{"formula": "AlTi3S6", "sg": "C2/m", "xc": "r²SCAN", "conventional cell volume (Z = 2) [Å³]": 361.6, "volume per atom [Å³]": 18.08}